Calculated properties

formula  symmetry  functional  result
PtNiMg2  Fm-3m  DFT-r2SCAN  mean Bader basin volume V_Bader of Mg 5.2 Å3; mean Bader basin volume V_Bader of Ni 18.3 Å3; mean Bader basin volume V_Bader of Pt 30.1 Å3
SrNbV2O8  P-3m1  r²SCAN+U  mean Bader basin volume V_Bader of Sr 17.8 Å3; mean Bader basin volume V_Bader of Nb 9.4 Å3; mean Bader basin volume V_Bader of V 7.8 Å3; mean Bader basin volume V_Bader of O 16.9 Å3
MgCr2S4  P-3m1  r²SCAN+rVV10  mean Bader basin volume V_Bader of Mg 5.3 Å3; mean Bader basin volume V_Bader of Cr 9.8 Å3; mean Bader basin volume V_Bader of S 24.3 Å3
Ga3ZnLa2  Fmmm  DFT-r2SCAN  mean Bader basin volume V_Bader of La 24.4 Å3; mean Bader basin volume V_Bader of Zn 21.4 Å3; mean Bader basin volume V_Bader of Ga 24.5 Å3
YGa2Ge  P4/mmm  DFT-r2SCAN  mean Bader basin volume V_Bader of Y 15.0 Å3; mean Bader basin volume V_Bader of Ga 19.9 Å3; mean Bader basin volume V_Bader of Ge 22.8 Å3
ZnPbF6  R-3  DFT-r2SCAN  mean Bader basin volume V_Bader of Pb 13.0 Å3; mean Bader basin volume V_Bader of Zn 8.4 Å3; mean Bader basin volume V_Bader of F 14.9 Å3
Cu2CoF6  C2/m  r²SCAN+U  mean Bader basin volume V_Bader of Cu 9.2 Å3; mean Bader basin volume V_Bader of Co 10.1 Å3; mean Bader basin volume V_Bader of F 13.3 Å3
barium hafnium sulfide  R-3c  DFT-r2SCAN  mean Bader basin volume V_Bader of Ba 26.7 Å3; mean Bader basin volume V_Bader of Hf 12.1 Å3; mean Bader basin volume V_Bader of S 28.2 Å3